Calculated properties

[r²SCAN] SrLuAu4 (P4/mmm, No. 123): cell volume (Z = 1) = 130.7 Å³
[r²SCAN] Hf4SnC3 (P63/mmc): cell volume (Z = 2) = 238.6 Å³
[PBEsol] Ba2SrCa (P4mm): cell volume = 207.4 Å³, number of formula units Z = 1
[r2SCAN+rVV10] AgSeF5 (Pnma, No. 62): cell volume (Z = 4) = 377.2 Å³